{"formula": "C₁₃H₁₂O₂S₂", "sg": "No. 2", "xc": "HSE06", "calculated band gap Eg [eV]": 4.3}
{"formula": "NiLuSi₂", "sg": "No. 63", "xc": "PBEsol+DMFT", "calculated band gap Eg [eV]": 0.0}
{"formula": "Ga₂Sb₂Te₅Se", "sg": "No. 8", "case": "same cell size and shape as Ga₂Al₂Te₅Se", "xc": "rMGGAC", "calculated band gap Eg [eV]": 0.8}
{"formula": "Ba₂PoI₂", "sg": "No. 164", "xc": "HSE06", "calculated band gap Eg [eV]": 3.1}
{"formula": "SrAgBiS3", "sg": "P21/m", "xc": "PBEsol0", "calculated band gap Eg [eV]": 2.5}
{"formula": "yttrium tungstate", "sg": "No. 2", "xc": "HSE06", "calculated band gap Eg [eV]": 5.2}
{"formula": "Au₃PdSc₄", "sg": "No. 47", "xc": "r2SCAN", "calculated band gap Eg [eV]": 0.0}
{"formula": "Ag2InCl5", "sg": "Cm", "xc": "HSE06", "calculated band gap Eg [eV]": 2.9}
{"formula": "MgY3C", "sg": "Pm-3m", "xc": "LDA", "calculated band gap Eg [eV]": 0.0}
{"formula": "MnFe3Co3Pt", "sg": "Pmm2", "case": "+1.6% biaxial strain in the (010) plane", "xc": "BEEF-vdW", "calculated band gap Eg [eV]": 0.0}
{"formula": "WCrNi₂O₈", "sg": "No. 3", "xc": "r2SCAN", "calculated band gap Eg [eV]": 0.8}
{"formula": "Pt₃Rh₃V₂", "sg": "No. 6", "xc": "r2SCAN", "calculated band gap Eg [eV]": 0.0}